Calculations on strontium nitride hydride [Fd-3m, no. 227] with r2SCAN shifted to the HSE06 gap yield a long-wavelength limit of the optical refractive index n∞ of 2.21, a high-frequency relative permittivity of 4.89, an index of refraction at 589 nm of 2.40, an absorption threshold for vertical transitions at α = 1 μm⁻¹ of 2.61 eV, a calculated absorption threshold measured from the band-gap energy of 0.10 eV and an absorption threshold for vertical transitions at α = 10 μm⁻¹ of 3.17 eV.
With r2SCAN with HSE06 band edges, we obtain for V vacancy in BiZn2VO6 [P-1] an acceptor ionization energy (-/0) of 1.96 eV, a (-/0) CTL below the CBM of 2.09 eV, a (2-/-) CTL above the VBM of 1.96 eV and a (2-/-) CTL below the CBM of 2.08 eV.
Calculations on Hg2Cd6S7Se [P3m1] with MACE-MPA-0 (machine-learned potential) yield a ΔEf of -0.5 eV atom⁻¹.
Calculations on Ba₄Nd₂Cu₂O₉ [P-4n2, no. 118] with r2SCAN+U (remark: 4f levels left out) yield an E_hull of 0.0 meV/atom, a density of 6.63 g/cm^3 and a total magnetic moment without the 4f contribution of 0.00 μB per formula unit.
With DFT (r2SCAN), we obtain for tungsten hemiboride [I4/mcm, no. 140] an average QTAIM atomic volume of W of 13.8 Å3 and an average QTAIM atomic volume of B of 9.1 Å3.
Calculations on Cs₂NaInH₆ [Fm-3m, no. 225] with DFT (r2SCAN) yield a m*_DOS (electrons) of 0.36 m0, a Nc at 300 K of 5.5e+18 per cm³, a gap to the next-higher conduction band of 3.86 eV, a mh* of 1.1 m0, a hole DOS effective mass of 2.2 m0 and an effective density of states at the valence band edge at 300 K of 8e+19 per cm³.
With DFT (r2SCAN), we obtain for Al5Si [P-62m] a distance between nearest aluminum atoms of 2.76 angstrom and a minimum aluminum–silicon bond distance d_min of 2.79 angstrom.
Calculations on K₂TlNiF₆ [R-3, no. 148] with r2SCAN+U yield a ΔEf of -2.5 eV atom⁻¹.